DFT results

We ran r2SCAN+rVV10 on Zr3N3SF (R-3m) and found that its unit-cell volume (hexagonal axes, 48 atoms) is 667.7 Å³ and its volume per atom is 13.91 Å³.
When zinc selenide (ZnSe) is calculated with CHGNet 0.3.0 (machine-learned potential), the unit-cell volume is 189.4 Å³ and the number of atoms in the cell is 8.
When W₂Ag (P-3m1, no. 164) is calculated with EAM (force field), the unit-cell volume (Z = 1) is 50.92 Å³.
When Li4TiO4 (Cmcm) is calculated with DFT-r2SCAN, the unit-cell volume (Z = 4) is 355.0 Å³.
When Sc2MoAl3 (R-3m) is calculated with r2SCAN-L, the unit-cell volume (hexagonal axes, 18 atoms) is 321.6 Å³ and the volume per atom is 17.87 Å³.
When InAl3O6 (R3) is calculated with MACE-MPA-0+D3(BJ) (machine-learned potential), the unit-cell volume (hexagonal axes) is 285.6 Å³, the number of formula units Z is 3 and the volume per atom is 9.519 Å³.
When BaYZn₄ (Immm, no. 71) is calculated with DFT-r2SCAN, the unit-cell volume (Z = 2) is 285.2 Å³.
We ran AM05 on wurtzite GaSb (P63mc) and found that its unit-cell volume (Z = 2) is 117.0 Å³ and its volume per atom is 29.24 Å³.
We ran MACE-MPA-0 (machine-learned potential) on AuCuSn₈ (C222, no. 21) and found that its unit-cell volume (Z = 2) is 508.5 Å³.
When B3AsO6 (Pnn2) is calculated with DFT-r2SCAN, the unit-cell volume (20 atoms) is 231.8 Å³ and the volume per atom is 11.59 Å³.
When Ni₄Pt₂P (P4/mmm, no. 123) is calculated with DFT-r2SCAN, the unit-cell volume is 87.36 Å³ and the number of atoms in the cell is 7.
When face-centered cubic ruthenium is calculated with optB86b-vdW, the unit-cell volume (4 atoms) is 54.23 Å³ and the volume per atom is 13.56 Å³.
When 2H-germanium is calculated with Tersoff (force field), the unit-cell volume (4 atoms) is 90.51 Å³ and the volume per atom is 22.63 Å³.
We ran PBE+D3(BJ) on titanium disulfide (TiS₂) (P-3m1, no. 164) and found that its unit-cell volume (3 atoms) is 53.79 Å³ and its volume per atom is 17.93 Å³.
We ran DFT-r2SCAN on Al6Si5 (R-3c) and found that its unit-cell volume (hexagonal axes, Z = 6) is 1272 Å³ and its volume per atom is 19.27 Å³.
We ran MACE-MPA-0 (machine-learned potential) on beryllium selenate (BeSeO₄) (I-4, no. 82) and found that its unit-cell volume (Z = 2) is 163.5 Å³.